Computed values

[DFT (r2SCAN)] Ir3 Mn1 (Cmmm, orthorhombic): plasma frequency = 4.99 eV, rms Fermi velocity = 3.90 ×10⁵ m/s, resistivity times mean free path = 9.04 ×10⁻¹⁶ Ω m², lowest plasma frequency = 4.73 eV, highest plasma frequency = 5.41 eV, resistivity times mean free path along best axis = 8.52 ×10⁻¹⁶ Ω m²
[DFT (r2SCAN)] Au1 Pd1 Pt1 Sc1 (I-4m2, tetragonal): permittivity at 633 nm (ε1) = 1.0, permittivity at 633 nm (ε2) = 28
[DFT (r2SCAN)] HfTiNiRh (F-43m): bulk modulus = 173 GPa
[DFT (r2SCAN)] Pd4 Sb1 Sn3 Sr2 (P-4m2, tetragonal): formation energy = -0.76 eV/atom
[DFT (r2SCAN)] In8P7As (F-43m): lowest optical phonon at the zone centre (negative if imaginary) = 51.26 cm⁻¹
[hybrid DFT (HSE06)] As4 Be2 Ge1 Sn1 (I-4, tetragonal), substitutional Al impurity at the Sn site: transition level above valence band (0/-1) = 0.03 eV, transition level below conduction band (0/-1) = 1.28 eV
[DFT (r2SCAN)] Au1 Co2 Sn4 (R-3m, rhombohedral): nearest neighbours (Co–Sn) = 2.59 Å, nearest neighbours (Co–Au) = 2.67 Å
[hybrid DFT (HSE06)] Pr2Te4O11 (C2/c) (remark: 4f levels left out): theoretical least direct gap = 4.84 eV, theoretical band gap with spin-orbit coupling = 4.63 eV, theoretical least direct gap with spin-orbit coupling = 4.81 eV
[DD-RSH-CAM] Hf2 N2 O1 (P1, triclinic), vacancy on the N sublattice, site at 0.74 0.49 0.95, multiplicity 1, Wyckoff letter a: transition level above valence band (0/-1) = 3.51 eV, transition level below conduction band (0/-1) = 0.03 eV
[r2SCAN+rVV10] Ir3Si(101) on YFeO3(110): shortest distance across = 1.70 Å, interface dipole = 1.70 eV
[RPA@r2SCAN] BaCa (R-3m): formation energy = 0.05 eV/atom
[r2SCAN with HSE06 band edges] Bi2 Cu1 K1 S4 (Cmc21, orthorhombic), vacancy on the Bi sublattice, site at 0 0.35 0.21, multiplicity 4, Wyckoff letter a (remark: further charges may be stable): emission width at 300 K (electron capture at charge -2) = 0.35 eV